DFT results

Crystal; Space group; System; Theory; Remark; Result
tetragonal Nb1 Rh1(1 0 0) surface; P4/mmm, No. 123; Nb-terminated, with Rh beneath; r²SCAN; -; work function Φ 3.7 eV
L12 YPt3; -; -; Meep, on r²SCAN; -; "extinction ratio of the wire grid at 365 nm 29.7 dB; WGP transmittance at 365 nm 68 %"
monoclinic Bi1 In1 Sb2 Se2 Te4; Pm, No. 6; -; rVV10; -; min. optical phonon freq. at Γ (imag. as negative) 32.32 cm^-1
monoclinic As3 S2 Sn1 Y6; C2/m, No. 12; -; r²SCAN; -; "stiffness coefficient c11 171 GPa; stiffness coefficient c12 30.2 GPa; stiffness coefficient c13 31.9 GPa; stiffness coefficient c22 135 GPa; stiffness coefficient c23 67.4 GPa; stiffness coefficient c33 136 GPa"
tetragonal Am2 Fr1 O10 Ta3; P4/mmm, No. 123; -; r²SCAN; -; "mean atoms-in-molecules (AIM) charge on Fr 0.91 e; mean atoms-in-molecules (AIM) charge on Am 1.72 e; mean atoms-in-molecules (AIM) charge on Ta 2.91 e; mean atoms-in-molecules (AIM) charge on O -1.31 e"
monoclinic C2 N2 Ni1 S2; C2/m, No. 12; -; r²SCAN+rVV10; -; "hole density-of-states effective mass 2.1 m0; 300 K effective density of valence-band states N_V 7.6e+19 cm⁻³; separation of the two highest valence bands in the VBM spin channel 0.12 eV"
monoclinic Cu2 Ga2 Se1 Te3; C2, No. 5; -; DD-r²SCANH with spin-orbit coupling; -; calculated bandgap energy 1.1 eV
cubic C1 In2 La6 O1; Fm-3m, No. 225; -; r²SCAN; -; "average QTAIM atomic volume of La 25.8 Å^3; average QTAIM atomic volume of In 45.5 Å^3; average QTAIM atomic volume of C 17.3 Å^3; average QTAIM atomic volume of O 13.5 Å^3"
monoclinic Ba3 Sb4 Zn2; C2/m, No. 12; -; r²SCAN; without LO-TO splitting; highest optical phonon frequency at Γ 179 cm^-1
rhombohedral Ag1 Cl6 Ta1; R-3, No. 148; +0.75% biaxial strain in the (0001) plane; HSE06; -; min. optical phonon freq. at Γ (imag. as negative) 29.11 cm^-1
tetragonal Fe5 Ge1 Nb4; P4/mmm, No. 123; -; GGA-PBEsol; -; magnetization M 0.4 μB/atom
triclinic C13H16N2S; P-1, No. 2; -; r²SCAN+rVV10; -; "stiffness coefficient c45 -0.3 GPa; stiffness coefficient c46 2.8 GPa; stiffness coefficient c56 -0.9 GPa"
orthorhombic Cd1 Cs1 Se3 Y1; Cmcm, No. 63; Cd-on-Y antisite defect; r²SCAN+rVV10 with HSE06 band edges; -; "zero-phonon line energy E_ZPL for capture of an electron by the defect with charge 0 2.33 eV; d_FC (electron capture, initial charge state 0) 0.84 eV; average vibrational quantum for electron capture by a centre of charge 0 16 meV; lower-bound estimate of the Huang–Rhys parameter S for electron trapping in charge state 0 54.3; classical CC-diagram barrier to nonradiative electron trapping by a defect of charge 0 0.65 eV; free-to-bound emission peak (radiative electron capture, initial q = 0) 1.49 eV"
Ge1 Mg1 O3; -; slab model of the (110) surface, about 8 Å thick; HISS; -; valence band maximum below the vacuum level 8.1 eV
MgHgSe2; Pna21; -; HSE06; -; ΔE_f -0.9 eV/atom
monoclinic Na2 O3 Se1; P21/c, No. 14; -; r²SCAN+rVV10; -; "shear modulus of elasticity 25 GPa; elastic modulus 62 GPa"
orthorhombic F7 In1 Mn1 Zr1; Cmcm, No. 63; -; r²SCAN+U; -; "electron effective mass along the a axis 0.85 m0; electron effective mass m_e* along the c direction 1.3 m0; conduction-band effective mass along b 2.0 m0"
tetragonal As1 Ni2 P1 Rh2; P4mm, No. 99; substitutional Sb impurity at the As site, 1 in 4; r²SCAN; -; "cell parameter a 3.555 Å; lattice constant c 6.059 Å; mean distance between the dopant and its 9 nearest neighbours 2.567 Å; change in average atomic volume 2.314 %"
tetragonal Ga6 Mo1 Nb1; P4/mmm, No. 123; -; GGA-PBEsol; the magnetic order is undecided; magnetization M 0.1 μB/atom
Ca2LaSbO6; Pc; -; r²SCAN; signs depend on the cell's orientation; "d31 coefficient -1.9 pC/N; d32 coefficient 2.3 pC/N; d33 coefficient -0.2 pC/N; d35 coefficient 4.8 pC/N"
monoclinic In1 Si1 Y4; P21/m, No. 11; -; r²SCAN; -; ΔE_f -0.5 eV/atom
trigonal Al1 Te1; P-3m1, No. 164; -; r²SCAN+rVV10; -; "energy above the ground-state hull 6 meV atom⁻¹; atomisation energy per atom 3.56 eV/atom; crystal density 4.08 g/cm^3; ΔH_f (incl. SOC) -0.426 eV/atom"
orthorhombic Ag1 In1 O4 Pd1; Imma, No. 74; at 600 K; r²SCAN; -; "median phonon MFP for thermal transport 3.8 nm; median heat-carrier speed 2.0 km/s; median relaxation time τ of the heat carriers 2.2 ps"
monoclinic Cu1 Mn1 O6 Pt1; C2/c, No. 15; -; r²SCAN+U; -; "distance between the nearest manganese and oxygen atoms 1.88 Å; distance between the nearest platinum and oxygen atoms 1.94 Å; distance between the nearest copper and oxygen atoms 1.97 Å"
film of Fm-3m Cu(100) on P21/c Ca3WO6(001); -; -; r²SCAN+rVV10; this method failed a lab check: work of separation; work per unit area to separate the interface into two free surfaces 1.21 J m⁻²
CoZr6Br15; Im-3m; -; r²SCAN+rVV10 shifted to the HSE06 gap; -; "589 nm absorption coefficient due to k-conserving transitions 17 per μm; ideal solar cell efficiency for a 0.5 μm thick absorber with direct absorption only 28.3 %"
orthorhombic Al2 Ce1 Gd1 O6; Imm2, No. 44; -; HSE06; -; "largest magnitude of the magnetisation integrated over one Gd-centred atomic sphere 6.89 μB; largest magnitude of the magnetisation integrated over one Ce-centred atomic sphere 0.94 μB"
monoclinic Ag2 Pd3 Pt3; C2/m, No. 12; -; r²SCAN; -; "V_zz(Ag) 2.57 ×10²¹ V/m²; quadrupole asymmetry parameter for silver 0.10"
Zn2Ge2P2SbAs; P1; +2.4% biaxial strain in the (001) plane, other dimensions held; r²SCAN; -; min. optical phonon freq. at Γ (imag. as negative) 78.65 cm^-1
tetragonal Al4 Ni1 Pb1; P4/mmm, No. 123; -; GGA-PBEsol; -; mean atomic volume 19 Å^3/atom
monoclinic Ra2CmF8; C2/m, No. 12; -; r²SCAN; -; "hole effective mass along the b axis 7.1 m0; effective mass of holes at an angle of 9° to [10−1] 9.4 m0; hole mass 25° off the ab-plane normal 11 m0"
K3Na2SnP3; Cmce; Na vacancy, site 8d at 0.08 0 0; r²SCAN+rVV10 with HSE06 band edges; further charges may be stable; "unpaired electron count at charge 0 1; unpaired electron count at charge -1 0.00"